DFT results

When Cs4CdZnSn2 in P42/m is calculated with r2SCAN+rVV10, the net moment is 0.00 μB/formula unit. When cubic ReO3 in Pm-3m is calculated with r²SCAN, the net moment is 0.00 μB/formula unit. We ran r²SCAN on Sc2Be3P4 in #186 and found that its net moment is 0.00 μB/formula unit. When Sc4TiVPt6 in C2/m is calculated with PBEsol (remark: another spin order may be lower), the net moment is 2.90 μB/formula unit. We ran rev-vdW-DF2 on RbH2SI in #51 and found that its net moment is 0.00 μB/formula unit. We ran HSE06 on MnAu7 in I4/mmm and found that its net moment is 0.00 μB/formula unit. We ran r2SCANh on HgZn15Si16N32 in P1 and found that its net moment is 0.00 μB/formula unit. We ran r2SCAN+rVV10 on β-chromium oxyhydroxide in #31 and found that its net moment is 0.00 μB/formula unit. When IrSiTe in #61 is calculated with r²SCAN, the net moment is 0.00 μB/formula unit. We ran r²SCAN on Rb2UHfO6 in #123 and found that its net moment is 0.00 μB/formula unit. When MoReSi2 in #4 is calculated with r²SCAN, the net moment is 0.00 μB/formula unit. We ran AM05 on Sc2MnNiAu8 in #139 (remark: another spin order may be lower) and found that its net moment is 3.84 μB/formula unit. When AuNbSbTe4 in Cc is calculated with r2SCAN+rVV10, the net moment is 0.00 μB/formula unit. When LiFe2Al in I4/mmm is calculated with r²SCAN (remark: the magnetic order is undecided), the net moment is 0.00 μB/formula unit. When Fe4SbAs in Imma is calculated with r²SCAN (remark: another spin order may be lower), the net moment is 10.89 μB/formula unit. We ran PBEsol on FeCoPtNi in #10 (remark: another spin order may be lower) and found that its net moment is 5.42 μB/formula unit. We ran r²SCAN on ZnMnSi in #129 (remark: not the ground state) and found that its net moment is 2.16 μB/formula unit. We ran PBE+U on Eu2Co15Ga2 in #166 (remark: another spin order may be lower) and found that its net moment is 8.2 μB/formula unit. When YPtIn in P-62m is calculated with r²SCAN, the net moment is 0.00 μB/formula unit. We ran r2SCAN+rVV10 on Te7O12F4 in P1 and found that its net moment is 0.00 μB/formula unit. We ran r²SCAN on CsB4O6 in #167 and found that its net moment is 0.00 μB/formula unit. We ran r2SCAN+rVV10 on Fe2PtNi9 in #123 (remark: another spin order may be lower) and found that its net moment is 12.68 μB/formula unit. We ran r²SCAN on MoReS2Se2 in P-6m2 (remark: another spin order may be lower) and found that its net moment is 0.74 μB/formula unit. When Co2TaIn in #225 is calculated with r²SCAN, the net moment is 2.0 μB/formula unit.